Simulation summary

At the r²SCAN level, Fe$_{4}$Ti$_{2}$O$_{9}$(100) surface [Cc] shows a γ$_{surf}$ of 1.18 J/m2.